{"formula": "monoclinic C₃₆H₃₈N₄O₂", "sg": "C2, monoclinic", "xc": "r2SCAN+rVV10", "conduction-band effective mass [m0]": 3.70}
{"formula": "tetragonal magnesium sulphate", "sg": "I4̄, tetragonal", "xc": "r2SCAN", "conduction-band effective mass [m0]": 0.60}
{"formula": "tetragonal Cu1 Na2 P1 S4", "sg": "I4̄2m, tetragonal", "xc": "HSEsol", "conduction-band effective mass [m0]": 0.59}
{"formula": "monoclinic Cs1 S1 Se2 Si1 Tl1", "sg": "C2/m, monoclinic", "xc": "r2SCAN+rVV10", "conduction-band effective mass [m0]": 0.99}
{"formula": "triclinic F6 H1 Tc1", "sg": "P1̄, triclinic", "xc": "r2SCAN+rVV10", "conduction-band effective mass [m0]": 30.00}
{"formula": "triclinic C₂₂H₁₈CoN₂O₁₀", "sg": "P1̄, triclinic", "xc": "r2SCAN+rVV10", "conduction-band effective mass [m0]": 4.40}
{"formula": "tetragonal Ba2 Bi1 Ca2 O1 P1", "sg": "I4mm, tetragonal", "xc": "r2SCAN+rVV10", "conduction-band effective mass [m0]": 0.23}
{"formula": "monoclinic B2 O4 S1 Se1 Y2", "sg": "Cm, monoclinic", "xc": "r2SCAN+D3(BJ)", "conduction-band effective mass [m0]": 1.06}
{"formula": "monoclinic Mg1 O8 S2 Zn1", "sg": "P2₁/c, monoclinic", "xc": "r2SCAN", "conduction-band effective mass [m0]": 0.56}
{"formula": "rhombohedral ordered Mg₀.₈Zn₀.₂Te", "sg": "R3m, rhombohedral", "xc": "PBEsol", "conduction-band effective mass [m0]": 0.15}
{"formula": "tetragonal O6 Se1 Y2", "sg": "I4̄2m, tetragonal", "case": "biaxial ε∥ = -1%, (110) plane", "xc": "GLLB-SC", "conduction-band effective mass [m0]": 0.89}
{"formula": "hexagonal magnesium scandium oxide (Mg₂Sc₂O₅)", "sg": "P6₃/mmc, hexagonal", "xc": "SCAN", "conduction-band effective mass [m0]": 0.78}